Calculated properties

At the PBE+D3 level, tantalum trichloride (TaCl3) (C2/m) shows a Ta spin magnetic moment ms of 0.00 μ_B.